Q: What does DFT-PBEsol give for Hg3S2Te (P3m1)?
A: The cell volume V (6 atoms) is 170.3 Å³.